Simulation summary

At the PET-OMAD-S (machine-learned potential) level, CsCd₄As₃ (C2/m) shows a unit cell volume of 437.8 Å³ and a number of formula units Z of 2.

According to r²SCAN, dhcp Co (P63/mmc) has a unit cell volume (4 atoms) of 42.72 Å³.

According to r²SCAN, TiCoGe (P6̄2m) (remark: doubtful: it relaxed to a cell whose proportions differ from the given one's by over 8%) has a unit cell volume (9 atoms) of 124.4 Å³.

At the r²SCAN level, cobalt titanate (R3̄) shows a unit cell volume (hexagonal axes, Z = 6) of 305.7 Å³.

According to GGA-PBEsol, Ca2Pd6Ge3 (P-62m) has a unit cell volume of 196.7 Å³ and a number of formula units Z of 1.

According to PET-OMAD-S (machine-learned potential), Pd₂Al (C2/m) has a unit cell volume of 173.2 Å³ and a number of formula units Z of 4.

According to r²SCAN, KBa₂TaO₅ (Immm) has a unit cell volume of 315.5 Å³ and a number of formula units Z of 2.

At the r2SCAN+rVV10 level, Bi₄SeS₂ (R3̄m) shows a unit cell volume (hexagonal axes) of 611.7 Å³ and a number of atoms in the cell of 21.